NiAu2Te2 [Ibam, no. 72] | r²SCAN | EFG tensor eigenvalue Vzz for Ni -2.68 ×10²¹ V/m² | EFG asymmetry parameter η at the Ni site 0.07 | absolute value of the nuclear quadrupole coupling constant of nickel 10.5 MHz | highest Ni NQR frequency 5.25 MHz | EFG tensor eigenvalue Vzz for Te -6.51 ×10²¹ V/m²
Tl3In2GaI6 [C2/m, no. 12] | r2SCAN+rVV10 | EFG tensor eigenvalue Vzz for In 0.57 ×10²¹ V/m² | EFG asymmetry parameter η at the In site 0.29 | absolute value of the nuclear quadrupole coupling constant of indium 10.7 MHz | highest In NQR frequency 1.77 MHz | EFG tensor eigenvalue Vzz for Ga -0.70 ×10²¹ V/m² | EFG asymmetry parameter η at the Ga site 0.43